Computed values

1. Zr4CrZn3 (space group P4/mmm): r2SCAN reflectance at 450 nm 52 %, reflectance at 550 nm 52 %, reflectance at 633 nm 53 %, reflectance at 650 nm 53 %
2. ordered Mg2Sn0.5Si0.5 (space group R-3m): r2SCAN rms vibrational amplitude of magnesium in the c direction at 298 K 0.104 angstrom, rms vibrational amplitude of magnesium in a direction perpendicular to c at 298 K 0.108 angstrom, rms vibrational amplitude of tin in the c direction at 298 K 0.088 angstrom, rms vibrational amplitude of tin in a direction perpendicular to c at 298 K 0.095 angstrom, rms vibrational amplitude of silicon in the c direction at 298 K 0.089 angstrom, rms vibrational amplitude of silicon in a direction perpendicular to c at 298 K 0.093 angstrom